{"compound": "trigonal Mn1 O6 Te1 Tl2", "space_group": "P-31c, trigonal", "method": "r2SCAN+rVV10", "cell volume [Å³]": 323.8, "number of formula units Z": 2}